Calculated properties

compound & space group & method & result \\
\hline
SrGeIrO6 & P-31c & r2SCAN & in-plane electron effective mass m*ab 1.6 m_0; electron effective mass along the c axis 8.1 m_0 \\
Li12Mo5O17 & P-1 & r2SCAN+U & electron effective mass at 3° from [110] 2.8 m_0; electron effective mass at 16° from [1−10] 4.2 m_0 \\
monoclinic CsZn4BO11P2 & P2_1/m, monoclinic & r2SCAN & electron effective mass at 2° from [101] 0.46 m_0; conduction-band effective mass normal to that direction 0.50 m_0 \\
I-copper(I) tetrathiomolybdate & - & r2SCAN+rVV10 & in-plane electron effective mass m*ab 1.1 m_0; electron effective mass along the c axis 7.4 m_0 \\
triclinic C18H20Li2O12 & P-1, triclinic & r2SCAN+rVV10 & electron effective mass at 14° from [01−1] 35 m_0 \\
monoclinic zirconium selenite & P2_1/c, monoclinic & r2SCAN & conduction-band effective mass along b 0.84 m_0; electron effective mass at 8° from the normal to the bc plane 0.99 m_0; me* at 8° from c 2.1 m_0 \\
monoclinic UNaRb2Se4 & P2/m, monoclinic & r2SCAN+rVV10 & conduction-band effective mass along b 3.4 m_0 \\
triclinic C11H14O3 & P1, triclinic & r2SCAN+rVV10 & electron m* at 2° relative to the a axis 0.85 m_0; electron effective mass at 25° from [1−1−1] 4.0 m_0; electron mass 15° off the ab-plane normal 6.7 m_0 \\
Li2YUF8 & I-4 & r2SCAN+U & in-plane electron effective mass m*ab 14 m_0; electron effective mass along the c axis 14 m_0 \\
Li2SrSiS4 & I-42m & r2SCAN & in-plane electron effective mass m*ab 0.49 m_0; electron effective mass along the c axis 0.42 m_0 \\
orthorhombic Cu2RbI3 & Pnma, orthorhombic & r2SCAN+rVV10 & electron effective mass along the c axis 0.27 m_0; electron m* (∥ a) 0.29 m_0; conduction-band effective mass along b 0.34 m_0 \\
orthorhombic BaNa4Br6 & Cmcm, orthorhombic & r2SCAN+rVV10 & electron m* (∥ a) 0.49 m_0; conduction-band effective mass along b 0.89 m_0 \\
orthorhombic Pb3Te2S & Immm, orthorhombic & r2SCAN+rVV10 & electron m* (∥ a) 0.17 m_0; electron effective mass along the c axis 0.20 m_0; conduction-band effective mass along b 0.21 m_0 \\
CdSeO4 & Pmn21 & r2SCAN & electron m* (∥ a) 0.36 m_0; electron effective mass along the c axis 0.36 m_0; conduction-band effective mass along b 0.37 m_0 \\
tetragonal TcKRb2O4 & I-4, tetragonal & r2SCAN & in-plane electron effective mass m*ab 1.8 m_0; electron effective mass along the c axis 3.0 m_0 \\
trigonal WNbAgO6 & P-31c, trigonal & r2SCAN & in-plane electron effective mass m*ab 1.6 m_0; electron effective mass along the c axis 12 m_0 \\
triclinic PdNa6F12 & P-1, triclinic & r2SCAN & electron effective mass at 14° from [011] 37 m_0 \\
K2LaYS4 & P2/m & r2SCAN+rVV10 & electron m* at 6° relative to the a axis 0.59 m_0; conduction-band effective mass along b 0.63 m_0; electron mass 6° off the ab-plane normal 0.81 m_0 \\
orthorhombic AgK2F3 & Immm, orthorhombic & r2SCAN & electron m* (∥ a) 0.55 m_0; conduction-band effective mass along b 0.60 m_0; electron effective mass along the c axis 0.66 m_0 \\
monoclinic ordered BaSr1.5Ca0.5MgSi2O8 & Pm, monoclinic & r2SCAN & conduction-band effective mass along b 0.40 m_0; electron effective mass along the c axis 0.41 m_0; electron m* (∥ a) 0.53 m_0 \\
RbK2TaSe4 & I-42m & r2SCAN+rVV10 & in-plane electron effective mass m*ab 1.1 m_0; electron effective mass along the c axis 0.87 m_0 \\